Computed values

| crystal | symmetry | functional | absorption cross section per particle volume (C_abs/V) for a small sphere immersed in water, 400 to 700 nm [μm²/μm³] | absorption cross section per particle volume (C_abs/V) for a small sphere immersed in water, 700 to 1350 nm [μm²/μm³] |
|---|---|---|---|---|
| Ir₂Ac₄Se | R3̄m, no. 166 | r2SCAN+rVV10 | 17 | 6.3 |